{"formula": "Sc4NiCu2Zn", "sg": "R-3m", "xc": "r2SCAN meta-GGA", "volume-specific absorption cross-section σ_abs/V of a small sphere in H₂O (400–700 nm) [μm²/μm³]": 23, "volume-specific absorption cross-section σ_abs/V of a small sphere in H₂O (700–1350 nm) [μm²/μm³]": 10}
{"formula": "Ce4PaO10", "sg": "I4/mmm", "xc": "r2SCAN meta-GGA", "ω_p [eV]": 0.65, "√⟨v_F²⟩ [×10⁵ m/s]": 0.59, "product of resistivity and mean free path [×10⁻¹⁶ Ω m²]": 74.7, "plasma frequency along the direction where it is lowest [eV]": 0.28, "plasma frequency along the direction where it is highest [eV]": 0.77, "resistivity × MFP along the best axis [×10⁻¹⁶ Ω m²]": 52.6}
{"formula": "RhSiSe3Cl", "sg": "P3m1", "xc": "r²SCAN+rVV10", "theoretical lowest direct bandgap [eV]": 1.30}
{"formula": "K3(SeO4)F", "sg": "I4/mcm", "case": "S on O's site, in the growth that favours it most", "xc": "r²SCAN with HSE06 band edges", "remark": "further charges may be stable", "E_f(q = +2, E_F = E_VBM) [eV]": 2.84, "E_f(q = +1, E_F = E_VBM) [eV]": 3.96, "E_f(q = 0, E_F = E_VBM) [eV]": 5.17}
{"formula": "Sc2S", "sg": "P-3m1", "case": "cell parameters taken from Sc2Se", "xc": "DFT (PBEsol)", "electrical resistivity at 300 K [μΩ·cm]": 58.1}
{"formula": "TaRu (101) [P4/mmm] with a nickel diantimonide (101) [Pnnm] overlayer", "xc": "r²SCAN+rVV10", "W_sep [J/m^2]": 2.77, "minimum atom–atom distance between film and substrate [angstrom]": 2.57, "work function difference (NiSb2 minus TaRu) [eV]": -0.01}
{"formula": "K4Ti4OBr12", "sg": "C2/m", "xc": "r²SCAN+U+rVV10", "energy above hull (E_hull) [meV atom⁻¹]": 0.0, "volumetric mass density [g/cm3]": 3.63}
{"formula": "C16H8F4N2S2", "sg": "P21/c", "case": "N vacancy", "xc": "r²SCAN+rVV10 with HSE06 band edges", "(+1/0) CTL above the VBM [eV]": 0.10, "donor ionization energy (+1/0) [eV]": 3.71, "acceptor ionization energy (0/-1) [eV]": 2.73, "(0/-1) CTL below the CBM [eV]": 1.07}
{"formula": "CrRhGa", "sg": "P3m1", "xc": "MACE-MPA-0 (machine-learned potential)", "minimum optical phonon frequency ω_min at the Γ point (imaginary modes negative) [1/cm]": 122.8}
{"formula": "BaTbAgTe3", "sg": "Cmcm", "xc": "HSE06 hybrid DFT", "ε_∞": 7.62, "refractive index (RI)": 2.76, "refractive index anisotropy (Δn)": 0.144, "sub-gap reflectivity R": 0.219, "high-frequency polarizability α_∞ [Å³ per formula unit]": 31.6}
{"formula": "Nd4O4Se3", "sg": "Amm2", "case": "hole transport", "xc": "HSE06 hybrid DFT", "300 K Seebeck coefficient when doped to 1e+18 carriers per cubic centimeter [μV/K]": 625, "300 K Seebeck coefficient when doped to 1e+19 carriers per cubic centimeter [μV/K]": 427, "300 K Seebeck coefficient when doped to 1e+20 carriers per cubic centimeter [μV/K]": 233, "300 K Seebeck coefficient when doped to 1e+21 carriers per cubic centimeter [μV/K]": 66}
{"formula": "MgRh3Ga2", "sg": "P4/mmm", "xc": "r2SCAN meta-GGA", "theoretical bandgap [eV]": 0.00}
{"formula": "SrAl2S4", "sg": "Fddd", "case": "Sc-for-Sr substitution (Sc_Sr)", "xc": "the study of a defect in HSE06 (with r²SCAN's lattice and size correction)", "depth of the defect donor level from the conduction band edge (HSE06 hybrid functional) [eV]": 2.12, "acceptor transition level of the defect above the valence band maximum (HSE06) [eV]": 4.51, "ionisation energy of the defect's deepest level with respect to the nearer band edge (HSE06) [eV]": 2.12}
{"formula": "Zr3Pd2PtZn3In3", "sg": "Imm2", "xc": "r2SCAN meta-GGA", "formation enthalpy [eV atom⁻¹]": -0.56}
{"formula": "C8H8CoN4O2S2", "sg": "P21/c", "xc": "r²SCAN+rVV10", "Co-site V_zz [×10²¹ V/m²]": -14.0, "cobalt electric field gradient (EFG) asymmetry parameter": 0.34, "magnitude of the Co quadrupole coupling constant [MHz]": 142, "frequency of the uppermost Co NQR line [MHz]": 30.1, "O-site V_zz [×10²¹ V/m²]": 25.4, "oxygen electric field gradient (EFG) asymmetry parameter": 0.56}
{"formula": "SrMo3O6(PO4)2", "sg": "P2_1/m", "xc": "r²SCAN+U", "formation enthalpy [eV atom⁻¹]": -2.38}